{"formula": "Ca6TiO8", "sg": "Fm-3m", "xc": "HSE", "HSE06 lattice thermal conductivity in the a direction at 300 K from the phonon BTE [W m⁻¹ K⁻¹]": 7.55, "HSE06-BTE κl ∥ b at 300 K [W m⁻¹ K⁻¹]": 7.55, "κL,c (300 K, BTE, HSE06) [W m⁻¹ K⁻¹]": 7.55, "HSE06 BTE mean free path Λ50 at 50% thermal conductivity accumulation at 300 K [nm]": 50.8, "direction-averaged LTC in the isotopically pure limit at 300 K (phonon BTE at the HSE06 level) [W m⁻¹ K⁻¹]": 7.62, "fraction of the scattering of heat-carrying phonons arising from four-phonon (4ph) processes in an HSE06 Boltzmann transport calculation at 300 K [%]": 4.2}
{"formula": "AcFe2RhO6(O2)", "sg": "P2/m", "xc": "r2SCAN+U", "computed Eg^dir [eV]": 0.09, "computed electronic band gap Eg with SOC included [eV]": 0.08}
{"formula": "Cs3RbTe2", "sg": "P-4m2", "xc": "r2SCAN+rVV10 shifted to the HSE06 gap", "long-wavelength refractive index": 1.90, "ε∞": 3.60, "index of refraction at 589 nm": 2.02, "long-wavelength birefringence": 0.001, "589 nm birefringence": 0.001, "threshold energy for direct absorption of 1 per micrometer [eV]": 3.04}
{"formula": "RaMnS3", "sg": "P63/mmc", "xc": "r²SCAN", "electric field gradient Vzz at S [×10²¹ V/m²]": -9.66, "EFG asymmetry parameter η at the S site": 0.17, "unsigned quadrupole coupling constant (QCC) of S [MHz]": 16.2, "frequency of the uppermost S NQR line [MHz]": 8.15}